Simulation summary

- magnesium gallium aluminum oxide MgGaAlO4 (space group No. 74): DFT-r2SCAN bulk modulus B 204 GPa
- MnV2Te6 (space group C2/m): r2SCAN+rVV10 bulk modulus B 35 GPa